Calculated properties

[r²SCAN+U] KUGeO5 (space group C2/c): volume per atom = 15.9 Å3/atom
[r²SCAN+rVV10] TiRhCu2 (space group I4/mmm): volume per atom = 12.8 Å3/atom